Compound  Space group  Method  Result
Ba₂AmSbO₆  R3̄, No. 148  DFT-r2SCAN  magnitude of the Sb quadrupole coupling constant 1.84 MHz; Sb NQR frequency ν_NQR (highest line) 0.551 MHz; EFG tensor eigenvalue Vzz for O 6.88 ×10²¹ V/m²; electric field gradient asymmetry η at the oxygen nucleus 0.13; magnitude of the O quadrupole coupling constant 4.26 MHz; O NQR frequency ν_NQR (highest line) 1.27 MHz
Sr-Ir-Ga-Sn compound SrIrGaSn  R3m, No. 160  DFT-r2SCAN  magnitude of the Ga quadrupole coupling constant 54.1 MHz; Ga NQR frequency ν_NQR (highest line) 27.1 MHz; EFG tensor eigenvalue Vzz for Sn 3.69 ×10²¹ V/m²; electric field gradient asymmetry η at the tin nucleus 0.00
Cs3BaSr2Cl9  P-3m1  r2SCAN+rVV10  magnitude of the Sr quadrupole coupling constant 4.29 MHz; Sr NQR frequency ν_NQR (highest line) 0.714 MHz
KGdSiSe₄  P2₁, No. 4  r2SCAN+rVV10  magnitude of the Gd quadrupole coupling constant 218 MHz; Gd NQR frequency ν_NQR (highest line) 118 MHz; EFG tensor eigenvalue Vzz for Si -0.82 ×10²¹ V/m²; electric field gradient asymmetry η at the silicon nucleus 0.61
CuAlGeTe4  I-4  r2SCAN+rVV10  magnitude of the Al quadrupole coupling constant 0.841 MHz; Al NQR frequency ν_NQR (highest line) 0.252 MHz; EFG tensor eigenvalue Vzz for Ge 0.064 ×10²¹ V/m²; electric field gradient asymmetry η at the germanium nucleus 0.00; magnitude of the Ge quadrupole coupling constant 0.302 MHz; Ge NQR frequency ν_NQR (highest line) 0.050 MHz
Ge₄Te₂SeS  Fmm2, No. 42  r2SCAN+rVV10  magnitude of the S quadrupole coupling constant 8.14 MHz; S NQR frequency ν_NQR (highest line) 4.13 MHz
Ti-Ni-Zn compound Ti₂Ni₃Zn  P4/mmm, No. 123  DFT-r2SCAN  magnitude of the Zn quadrupole coupling constant 6.24 MHz; Zn NQR frequency ν_NQR (highest line) 1.87 MHz
Zr-Ni-Au compound Zr₄NiAu  P4/mcc, No. 124  DFT-r2SCAN  magnitude of the Ni quadrupole coupling constant 8.52 MHz; Ni NQR frequency ν_NQR (highest line) 4.26 MHz